Calculated properties

orthorhombic Mg<sub>2</sub>CdS<sub>3</sub> in Fdd2, no. 43, antisite Mg on the Cd sublattice | r2SCAN with HSE06 band edges | transition level above valence band (+1/0): 0.07 eV | transition level below conduction band (+1/0): 3.50 eV